Simulation summary

At the r2SCANh level, ZrTi12Sn3O32 (C2) shows a cell volume (96 atoms) of 1015 Å³.